DFT results

Within PBEsol+DMFT, NiFe5 (space group P4/mmm) (+1.5% uniaxial strain along [001]) (remark: not the ground state) is found to have a largest lasting moment of a d shell in the paramagnet of 1.944 μB and a largest instantaneous moment of a d shell of 2.454 μB. CB electrons in CoGeS (space group P21/c) was studied in HSE06+SOC, where its Seebeck coefficient at 300 K (doping 1e+18 per cm³) equals -668 μV/K, its Seebeck coefficient at 300 K (doping 1e+19 per cm³) equals -474 μV/K, its Seebeck coefficient at 300 K (doping 1e+20 per cm³) equals -278 μV/K and its Seebeck coefficient at 300 K (doping 1e+21 per cm³) equals -99 μV/K. Au migration by the interstitial mechanism in La2O3 (hexagonal, charge +1) was studied in CCSD(T) embedded in RPA+ (remark: this method missed its lab check), where its migration barrier (within the (0 0 1) plane) equals 0.35 eV. Within r²SCAN, Al2CuPt3 (space group P3m1) (+3.6% biaxial strain in the (0001) plane, other dimensions held) is found to have a theoretical band gap of 0.00 eV.